Simulation summary

With r²SCAN, we obtain for Ba2Cu(OH)6 [P21/c] a specific heat cv at 298 K of 0.524 kJ/(kg K).
Calculations on Ca2RhSi [P21/c] with r²SCAN (remark: the magnetic order is undecided) yield a maximum local magnetic moment of 0.06 μ_B, a magnetization of 0.03 T and a modulus of the electron spin polarization P(EF) of 4 %.